| compound | space group | theory | remark | result |
|---|---|---|---|---|
| Ni3GeAs5 | Pmn21 | DFT-r2SCAN | - | net magnetic moment 0.00 μB/formula unit |
| Ba3HfS5 | P4/mmm | r2SCAN+rVV10 | - | total spin moment 0.00 μB/formula unit |
| CrRuF6 | R-3 | r2SCAN+U | - | net magnetic moment 2.0 μB per formula unit |
| H4ScTb | P4/mmm | DFT-r2SCAN | 4f moments left out | magnetic moment per formula unit 0.00 μB |
| InSc3Se | P21/m | DFT-r2SCAN | - | total spin moment per formula unit 0.00 μB |
| AuCu8 | I4/mmm | DFT-r2SCAN | - | total magnetic moment per formula unit 0.00 μB |
| beta-SnS | Cmcm | vdW-DF-cx | - | total magnetic moment 0.00 μB/formula unit |
| FeGaSc2 | P4/mmm | DFT-r2SCAN | - | total magnetic moment per formula unit 0.00 μB |